phonons alone in r²SCAN, at 300 K predicts that Sc3B3N (space group C2/m) (spin-orbit: if heavy) has an intrinsic (phonon-limited) resistivity ρe-ph at T = 300 K (r²SCAN plus SOC correction, if any) of 44.39 uOhm cm and an electron mean free path λ at 300 K (r2SCAN, with any SOC correction) of 7.6 nm.